First-principles data

[HSE12] MgCuP [P4/nmm, no. 129]: volume of the conventional unit cell (Z = 2) = 90.68 Å³, volume per atom = 15.11 Å³